orthorhombic ordered Ba₁.₅Ca₁.₅Ag₂ [No. 38] by DFT (r2SCAN) → energy above hull 26 meV/atom, cohesive energy 2.60 eV/atom, states at Fermi level 0.79 per eV per atom, unenhanced Sommerfeld coefficient 9.25 mJ/(mol K²), density 4.60 g/cm³
orthorhombic TaPdGe [No. 62] by DFT (r2SCAN) → energy above hull 66 meV/atom, cohesive energy 5.71 eV/atom, states at Fermi level 0.50 per eV per atom, unenhanced Sommerfeld coefficient 3.51 mJ/(mol K²), density 12.65 g/cm³, formation energy with spin-orbit coupling -0.397 eV/atom
monoclinic Y₂HfAu₆ [No. 12] by DFT (r2SCAN) → energy above hull 88 meV/atom, cohesive energy 4.63 eV/atom, states at Fermi level 0.37 per eV per atom, unenhanced Sommerfeld coefficient 7.92 mJ/(mol K²), density 13.97 g/cm³, formation energy with spin-orbit coupling -0.739 eV/atom
rhombohedral Mg₂Hf₂Pt₃ [No. 166] by DFT (r2SCAN) → energy above hull 54 meV/atom, cohesive energy 5.70 eV/atom, states at Fermi level 0.32 per eV per atom, unenhanced Sommerfeld coefficient 5.32 mJ/(mol K²), density 12.42 g/cm³, formation energy with spin-orbit coupling -0.952 eV/atom